First-principles data

DFT-r2SCAN predicts that PdSi64 in R-3m has a formation enthalpy of 0.01 eV/atom.